Calculated properties

ordered Zn0.25Hg0.75S (R3m) by PET-OMAD-S (machine-learned potential) -> Hill shear modulus 17.42 GPa, Hill Young's modulus EH 47.73 GPa, second-order elastic constant C11 85.33 GPa, second-order elastic constant C12 45.61 GPa, second-order elastic constant C13 45.91 GPa, second-order elastic constant C33 107.5 GPa